{"formula": "Sr2Nb2O7", "sg": "C2/m", "xc": "DFT (PBEsol)", "remark": "doubtful", "mean linear thermal expansion coefficient at 300 K [10⁻⁶/K]": 4.397}
{"formula": "quartz (SiO2)", "sg": "P3221", "observed": "linear thermal expansion coefficient = 14 10⁻⁶/K (quartz, 293 to 473 K), linear thermal expansion coefficient = 14 10⁻⁶/K (low quartz, along c, 273 to 833 K)", "xc": "DFT (r2SCAN)", "remark": "doubtful: two programs disagree under PBEsol", "mean linear thermal expansion coefficient at 300 K [10⁻⁶/K]": 10.94, "thermal expansion coefficient along the c axis at 300 K [10⁻⁶/K]": 7.917}